DFT results

When TaRu2Ag [#225] is calculated with RPBE, the conventional cell volume (16 atoms) is 254.9 Å³. We ran DFT-r2SCAN on Mg2(CH2O2N)(BO3) [#40] and found that its conventional cell volume is 634.1 Å³ and its number of atoms in the cell is 48. When La3AlO6 [#156] is calculated with DFT-PBEsol, the conventional cell volume (10 atoms) is 143.5 Å³ and the volume per atom is 14.35 Å³. We ran DFT-r2SCAN on Sc2AsSe [#123] and found that its conventional cell volume (Z = 1) is 81.85 Å³. We ran DFT-r2SCAN on CaPr2Cu4P4 [#12] and found that its conventional cell volume is 412.9 Å³ and its number of atoms in the cell is 22. We ran DFT-PBEsol on A15 V3Au and found that its conventional cell volume is 111.0 Å³ and its number of atoms in the cell is 8. When PrBiO3 [#62] is calculated with DFT-r2SCAN, the conventional cell volume (20 atoms) is 326.4 Å³. When cubic strontium titanate [#221] is calculated with r2SCAN+D3, the conventional cell volume (5 atoms) is 59.10 Å³ and the volume per atom is 11.82 Å³. We ran AM05 on Pb2ZrTaO6 [R3m] and found that its conventional cell volume (hexagonal axes, Z = 3) is 414.3 Å³ and its volume per atom is 13.81 Å³. We ran SevenNet-l3i5 (machine-learned potential) on ScCuTe2 [#113] and found that its conventional cell volume (Z = 2) is 203.2 Å³ and its volume per atom is 25.40 Å³. When CdWN2 [P63mc] is calculated with DFT-HSE06, the conventional cell volume (8 atoms) is 94.58 Å³. We ran DFT-r2SCAN on RbBiCl6 [#166] and found that its conventional cell volume (hexagonal axes, Z = 3) is 817.3 Å³ and its volume per atom is 34.06 Å³. We ran PBE+D3 on RbTiO(PO4) (rubidium titanyl phosphate) [#33] and found that its conventional cell volume is 901.1 Å³ and its number of atoms in the cell is 64. When InS [R3m] is calculated with r2SCAN+D3(BJ), the conventional cell volume (hexagonal axes, 12 atoms) is 316.8 Å³. We ran r2SCAN+rVV10 on Sn(NH2)2 [Cmc21] and found that its conventional cell volume is 293.4 Å³ and its number of formula units Z is 4. We ran optB86b-vdW on Re3SnGe2 [#191] and found that its conventional cell volume (Z = 1) is 109.6 Å³. We ran DFT-r2SCAN on K4Ti7O14 [#4] and found that its conventional cell volume (50 atoms) is 686.5 Å³. We ran CHGNet 0.3.0 (machine-learned potential) on BaSi2 (barium disilicide) [#141] and found that its conventional cell volume (12 atoms) is 309.9 Å³. When Zr2TiS3Se3 [#146] is calculated with r2SCAN+D3(BJ), the conventional cell volume (hexagonal axes, Z = 3) is 618.2 Å³ and the volume per atom is 22.89 Å³. When Nb2PtNi3 [Pmm2] is calculated with DFT-PBEsol, the conventional cell volume (Z = 1) is 80.47 Å³. We ran PET-OMAD-S (machine-learned potential) on HfTiO4 (hafnium titanate) [#12] and found that its conventional cell volume (24 atoms) is 300.9 Å³ and its volume per atom is 12.54 Å³. We ran DFT-r2SCAN on Li2Al2SiO6 [#21] and found that its conventional cell volume is 274.1 Å³ and its number of formula units Z is 2. When Al3GaN4 [#156] is calculated with PET-MAD-S 1.6 (machine-learned potential), the conventional cell volume is 85.27 Å³ and the number of formula units Z is 1. When EuCo2As2 [#139] is calculated with SevenNet-0 (machine-learned potential), the conventional cell volume (Z = 2) is 173.5 Å³.